First-principles data

Sn2Au2CuAg (Cmcm); PBEsol; unit cell volume 451.2 Å³; number of formula units Z 4
Hg2Zn2STe3 (Pm); HSE06; cell volume (8 atoms) 237.4 Å³
RhRbCsF6 (P3m1); r2SCAN; unit cell volume (9 atoms) 157.0 Å³
Ga4IrNi3Ca2 (P-4m2); r2SCAN; unit cell volume 167.6 Å³; number of formula units Z 1
Sc3C2Cl (P-3m1); WC; conventional cell volume 87.35 Å³; number of formula units Z 1
Ag4Mg8Ca (I4/mmm); r2SCAN; unit cell volume 546.5 Å³; number of atoms in the cell 26; volume per atom 21.02 Å³
TaI2Br3 (C2/m); r2SCAN+rVV10; cell volume (24 atoms) 823.2 Å³
Ruddlesden-Popper Ru3Sr4O10 (I4/mmm); r2SCAN; cell volume (34 atoms) 436.9 Å³
Nb3Pt2 (P63/mmc); PBEsol; unit-cell volume (10 atoms) 189.3 Å³
WSiC2 (R3m); PET-OMAD-S (machine-learned potential); volume of the unit cell (hexagonal axes, 12 atoms) 138.0 Å³; volume per atom 11.50 Å³
Li2TeCl6 (P-31m); r2SCAN+D4; volume of the conventional unit cell (Z = 1) 211.3 Å³
Zn4CoTi5 (P4/mmm); r2SCAN; volume of the conventional unit cell (10 atoms) 150.5 Å³
hexagonal ZrO; AM05; unit cell volume (Z = 3) 75.49 Å³; volume per atom 12.58 Å³
ZnMg2S2Se (Cmc2_1); vdW-DF2; cell volume 594.9 Å³; number of formula units Z 4; volume per atom 24.79 Å³
ThY2O4ClF (P-3m1); r2SCAN; cell volume 289.8 Å³; number of atoms in the cell 18; volume per atom 16.10 Å³
Pb2CuAuO4 (P4/mmm); HISS; unit cell volume (Z = 1) 119.8 Å³; volume per atom 14.98 Å³
HfSrO2F2 (R3m); WC; unit cell volume (hexagonal axes, Z = 3) 235.3 Å³
Sc3Pd4Zn2 (C2/m); r2SCAN; conventional cell volume (18 atoms) 302.7 Å³
Pb2LaNaO6 (I-42m); r2SCAN; cell volume V (20 atoms) 289.4 Å³
TiCo2Si2 (I4/mmm); PET-OMat-S (machine-learned potential); unit cell volume (10 atoms) 128.5 Å³
SrLi4K2Ge8Si16P24 (P4/m); r2SCAN; unit-cell volume (55 atoms) 1210 Å³; volume per atom 22.00 Å³
La2Y3ScSe9 (P3m1); PBEsol; unit-cell volume 393.5 Å³; number of formula units Z 1
Zr3AuS (Cmcm); r2SCAN+rVV10; unit cell volume (Z = 4) 400.2 Å³; volume per atom 20.01 Å³
Pb2Sr3Ba3S2 (P-4m2); SevenNet-0 (machine-learned potential); volume of the conventional unit cell 381.4 Å³; number of formula units Z 1
Mo2P (P2_1/m); r2SCAN; volume of the unit cell 88.92 Å³; number of atoms in the cell 6; volume per atom 14.82 Å³
α-cristobalite GeO2 (P4_12_12); PBEsol (remark: doubtful); unit cell volume 178.3 Å³; number of formula units Z 4
FeCoSr2O6 (P4/mmm); r2SCAN; cell volume 110.7 Å³; number of atoms in the cell 10; volume per atom 11.07 Å³
B6C (R-3m); BEEF-vdW; cell volume V (hexagonal axes, 42 atoms) 327.1 Å³
Fe3Ir4V (I4/mmm); PBEsol (remark: not the ground state; doubtful: it relaxed to a cell whose proportions differ from the given one's by over 8%); cell volume V 202.7 Å³; number of atoms in the cell 16
V5BGe3 (P63/mcm); PBE; cell volume 231.3 Å³; number of atoms in the cell 18; volume per atom 12.85 Å³
In4Se3S2 (C2/m); PBEsol; cell volume V (Z = 2) 436.0 Å³
TaNb3S8 (P-6m2); vdW-DF-cx; conventional cell volume 230.3 Å³; number of atoms in the cell 12